Computed values

S2SeSr (C2/c) by r2SCAN+rVV10 (remark: has imaginary modes) → most imaginary phonon frequency -35 cm-1, highest phonon frequency 383 cm-1
TbSF (P4/nmm), Zr on Tb's site, in the growth that favours it most by r2SCAN with HSE06 band edges (remark: further charges may be stable) → formation energy with Fermi level at valence band top (charge +1) -1.09 eV, formation energy with Fermi level at valence band top (charge 0) 0.98 eV
AlScZn (P-6m2) by DFT-r2SCAN → mean Bader charge (Sc) 1.43 e, mean Bader charge (Zn) -1.64 e, mean Bader charge (Al) 0.21 e
Al2CoY (Cmcm), +1% uniaxial strain parallel to [100] by DFT-PBEsol → lowest optical phonon at the zone centre (negative if imaginary) 119.3 cm⁻¹
Ce2In8Pt (P4/mmm), isolated Sn solute atom by DFT-r2SCAN (remark: it replaces In) → heat of solution at saturation -0.05 eV, change of volume 0.2 Å³ per solute atom
C2MnY (P63/mmc) by r2SCAN + SOC → orbital moments (spins along c, Y) 0.000 μB, orbital moments (spins along a, Y) -0.002 μB
RhScSi2 (Pnma) by r2SCAN + SOC (remark: The undoped crystal's own electrons and holes change the coefficient by 10 μV/K or more up to 10²¹ per cm³ at 300 K, up to 10²¹ at 600 K and up to 10²¹ at 900 K, and the second set's often at heavier doping and lower temperature too. Those values hang on the overlap, and on giving electrons and holes the same relaxation time. HSE06 gives these bands no gap) → undoped Seebeck coefficient (a, 300 K) -5 μV/K, undoped Seebeck coefficient (a, 600 K) -3 μV/K, undoped Seebeck coefficient (a, 900 K) 1 μV/K, undoped Seebeck coefficient (b, 300 K) 5 μV/K, undoped Seebeck coefficient (b, 600 K) 11 μV/K, undoped Seebeck coefficient (b, 900 K) 14 μV/K
rock salt LaTe (Fm-3m) by DFT-r2SCAN → phonon energy below which half of the resistivity at 77 K lies 8.1 meV
B4V2Zr (Immm) by DFT-r2SCAN → electrons per atom (filled shells, Zr 4d) 3.1, band centre from the Fermi level (filled shells, Zr 4d) -3.88 eV, electrons per atom (filled shells, V 3d) 3.8, band centre from the Fermi level (filled shells, V 3d) -2.29 eV, electrons per atom (filled shells, B 2p) 2.5, band centre from the Fermi level (filled shells, B 2p) -4.43 eV
olivine-type Mg2S4Si by r2SCAN+rVV10 → shear modulus 34 GPa, Young's modulus 87 GPa
BiCa (C2/m) by r2SCAN+rVV10 → field gradient Vzz (Ca) 1.12 ×10²¹ V/m², field gradient's asymmetry (Ca) 0.08, quadrupole coupling size (Ca) 1.10 MHz, highest NQR line (Ca) 0.236 MHz, field gradient Vzz (Bi) 94.7 ×10²¹ V/m², field gradient's asymmetry (Bi) 0.12
Eu2Rh4AsP3 (Amm2) by optB86b-vdW+U → spin polarisation near the Fermi level -0.11 %, largest spin moment on one atom 6.673 μB
Ge24Sb13Te63 glass by r2SCAN+rVV10 (remark: a learned potential made the glass) → density 5.64 g/cm³
HfHo2S5 (Pnma) by DFT-r2SCAN → rms displacement along one axis at 0 K (Ho) 0.034 Å, rms displacement along one axis at 0 K (Hf) 0.031 Å, rms displacement along one axis at 0 K (S) 0.048 Å
low quartz (O2Si) by PBEsol+D3(BJ) (remark: doubtful: it includes the strain energy of another functional's geometry) → energy relative to the P3121 structure -0.01 meV/atom
As3LaMg3 (P63/mmc) by r2SCAN+rVV10 → distance to the next valence band 0.00 eV